Crystal & Space group & Functional & Reflectance (450 nm) [%] & Reflectance (550 nm) [%] & Reflectance (633 nm) [%] & Reflectance (650 nm) [%] \\
\hline
Ca3Pd4Sn4 & I-43m & r2SCAN meta-GGA & 49 & 47 & 56 & 56 \\
Y3Rh2Ga3 & Cmcm & r2SCAN meta-GGA & 46 & 51 & 54 & 54 \\